DFT results

crystal & space group & method & result \\
\hline
Hf2TiC2 & C2/m & r²SCAN+rVV10 & volume of the conventional unit cell 278.4 Å³; number of formula units Z 4 \\
ordered Cd0.5Zn0.5S0.5Se0.5 & P3m1 & PW91 & volume of the conventional unit cell 100.9 Å³; number of atoms in the cell 4 \\
zinc-blende Sn0.5Ge0.5 & - & r2SCAN meta-GGA & volume of the conventional unit cell 230.2 Å³; number of atoms in the cell 8; volume per atom 28.78 Å³ \\
NiTi(BO3)2 & R-3 & r²SCAN+U & volume of the conventional unit cell (hexagonal axes) 269.1 Å³; number of atoms in the cell 30 \\
Sn2Ge2SeTe3 & Cm & GGA-PBEsol & volume of the conventional unit cell 436.8 Å³; number of formula units Z 2; volume per atom 27.30 Å³ \\
Sm5CuBi3 & P63/mcm & r2SCAN meta-GGA & volume of the conventional unit cell 507.2 Å³; number of atoms in the cell 18 \\
Pb4SiC5 & R3m & r²SCAN+rVV10 & volume of the conventional unit cell (hexagonal axes, Z = 3) 534.9 Å³; volume per atom 17.83 Å³ \\
Al5InPAs5 & Pm & GGA-PBEsol & volume of the conventional unit cell (Z = 1) 279.4 Å³ \\
BaSrPt2Ga3 & Cm & r2SCAN meta-GGA & volume of the conventional unit cell (Z = 2) 319.4 Å³ \\
GeSSe & P-3m1 & PBE+D3(BJ) & volume of the conventional unit cell 125.0 Å³; number of formula units Z 2 \\
Cu2Au2Sn & P3m1 & r2SCAN meta-GGA & volume of the conventional unit cell 86.06 Å³; number of formula units Z 1; volume per atom 17.21 Å³ \\
Rb2Zn3(SeO3)4 & P21/c & LAK & volume of the conventional unit cell (Z = 4) 1472 Å³ \\
Fe4CoSiB2 & I4/mcm & r2SCAN meta-GGA & volume of the conventional unit cell (32 atoms) 310.4 Å³ \\
HfCO4 & I41/amd & r²SCAN+rVV10 & volume of the conventional unit cell 219.8 Å³; number of formula units Z 4 \\
Ta5Co4Mo & P4/mmm & HISS & volume of the conventional unit cell (10 atoms) 143.8 Å³ \\
LiTaIrAl & F-43m & PET-MAD-S 1.6 (machine-learned potential) & volume of the conventional unit cell (Z = 4) 230.6 Å³; volume per atom 14.41 Å³ \\
In3Al4AsBi6 & R3m & r2SCAN meta-GGA & volume of the conventional unit cell (hexagonal axes) 1403 Å³; number of atoms in the cell 42; volume per atom 33.41 Å³ \\
beta-Si3N4 & P63/m & PET-OMAD-S+D3(BJ) (machine-learned potential) & volume of the conventional unit cell (Z = 2) 145.0 Å³; volume per atom 10.35 Å³ \\
Mg4Pt2PdAu & R-3m & HISS & volume of the conventional unit cell (hexagonal axes) 385.9 Å³; number of formula units Z 3 \\
Au2AgInSb & P3m1 & GGA-PBEsol & volume of the conventional unit cell (5 atoms) 109.6 Å³ \\
ZnAs2O4 & P4/mnc & r²SCAN+rVV10 & volume of the conventional unit cell 429.8 Å³; number of formula units Z 4 \\
InGa3Se6 & P1 & r2SCAN meta-GGA & volume of the conventional unit cell 266.9 Å³; number of formula units Z 1 \\
AuSnSb & F-43m & MS2 & volume of the conventional unit cell (Z = 4) 302.3 Å³; volume per atom 25.19 Å³ \\
Rb2PaSb2S6 & C2/m & r²SCAN+rVV10 & volume of the conventional unit cell (22 atoms) 654.7 Å³ \\
IrB3 & P63/mmc & r2SCAN meta-GGA & volume of the conventional unit cell (8 atoms) 68.24 Å³ \\
NaCl-type ScSb & - & SevenNet-0 (machine-learned potential) & volume of the conventional unit cell (8 atoms) 206.8 Å³ \\
Ca6ThTe8 & Fm-3m & r²SCAN+rVV10 & volume of the conventional unit cell (Z = 4) 2043 Å³; volume per atom 34.05 Å³ \\
YAl6Si18O2N30 & P1 & r2SCAN meta-GGA & volume of the conventional unit cell (57 atoms) 612.2 Å³ \\
K4BeP2 & R-3m & PET-OMat-S (machine-learned potential) & volume of the conventional unit cell (hexagonal axes) 686.9 Å³; number of atoms in the cell 21 \\
CaCdO2 & P4/mmm & GGA-PBE & volume of the conventional unit cell 55.36 Å³; number of formula units Z 1 \\
AlTaO4 & I-4m2 & GGA-PBE & volume of the conventional unit cell (Z = 2) 139.4 Å³ \\
ordered NbSnTe2.5S0.5Se & Cm & r²SCAN+rVV10 & volume of the conventional unit cell (24 atoms) 688.8 Å³ \\